Computed values

Au₄Ga₂Sn (Cmmm)
functional: r²SCAN
ε2^inter(0.5 eV): 108
ε2^inter(0.75 eV): 93
ε2^inter(1 eV): 67
ε2^inter(1.25 eV): 45
ε2^inter(1.5 eV): 32
ε2^inter(2 eV): 17

LaCu (Cmcm)
functional: r²SCAN
ε2^inter(3 eV): 8.9
ε2^inter(5 eV): 5.1

SrCaCuGe3 (Fmmm)
functional: r²SCAN
ε2^inter(3 eV): 13
ε2^inter(5 eV): 7.0

Ba₃Au₄Zn₇ (C2/m)
functional: r²SCAN
ε2^inter(0.5 eV): 87
ε2^inter(0.75 eV): 57
ε2^inter(1 eV): 38
ε2^inter(1.25 eV): 28
ε2^inter(1.5 eV): 22
ε2^inter(2 eV): 16

MgCu₆Zn₆ (Immm)
functional: r²SCAN
ε2^inter(3 eV): 8.2
ε2^inter(5 eV): 4.3

Cu₇Zn₃ (C2/m)
functional: r²SCAN
ε2^inter(0.5 eV): 34
ε2^inter(0.75 eV): 9.6
ε2^inter(1 eV): 5.0
ε2^inter(1.25 eV): 3.0
ε2^inter(1.5 eV): 1.9
ε2^inter(2 eV): 1.9

Hf₆MnRu₅ (Immm)
functional: r²SCAN
ε2^inter(3 eV): 20
ε2^inter(5 eV): 14

ZrTi2Co (P4/mmm)
functional: r²SCAN
ε2^inter(0.5 eV): 80
ε2^inter(0.75 eV): 56
ε2^inter(1 eV): 37
ε2^inter(1.25 eV): 33
ε2^inter(1.5 eV): 29
ε2^inter(2 eV): 23